First-principles data

formula	space group	functional	remark	Pugh's ductility index (B/G)	longitudinal elastic wave velocity (vl) [km/s]	S-wave velocity VS [km/s]	Debye velocity [km/s]	Debye temperature (ΘD) [K]	minimum lattice thermal conductivity [W m⁻¹ K⁻¹]
C₄H₁₀Cl₄O₂W	Cc	r²SCAN+rVV10	-	2.18	2.69	1.43	1.60	206	0.58
C9H11ClN2O	P-1	r²SCAN+rVV10	-	3.29	3.66	1.70	1.92	268	0.87
LaRuAsF	P4/nmm	DFT-r2SCAN	metallic, and in good metals electrons carry most of the heat	2.07	4.98	2.70	3.01	343	0.84
Ti3NbIn2C2	P3m1	DFT-r2SCAN	metallic, and in good metals electrons carry most of the heat	1.39	6.57	3.98	4.40	529	1.3
ScNb₃C₄	Cmmm	DFT-r2SCAN	metallic, and in good metals electrons carry most of the heat	1.35	9.02	5.51	6.08	804	2.2
TaPd₅Cu₂	I4/mmm	DFT-r2SCAN	metallic, and in good metals electrons carry most of the heat	2.59	4.90	2.48	2.78	341	0.93
ScFe₂CoC	P4/mmm	DFT-r2SCAN	metallic, and in good metals electrons carry most of the heat	1.89	6.10	3.40	3.79	496	1.4
Sr₂CaPd₃Pt₆	R3̄m	DFT-r2SCAN	metallic, and in good metals electrons carry most of the heat	2.48	4.15	2.13	2.38	266	0.66